DFT results

* In (001) grown on MgF2 (100): r2SCAN+rVV10 shortest film–substrate distance 2.90 angstrom, interfacial dipole 0.0957 eV
* TaRu (111) grown on monoclinic ZrO2 (111): r2SCAN+rVV10 shortest film–substrate distance 1.95 angstrom, interfacial dipole -0.17 eV
* CuBr (100) grown on GaP (100), lattice match 2: r2SCAN+rVV10 shortest cross-interface distance d_min 2.16 angstrom
* Fm-3m NbN(100) on P-1 In4Sn3O12(01-1): r2SCAN+rVV10 shortest film–substrate distance 1.94 angstrom, interfacial dipole -1.90 eV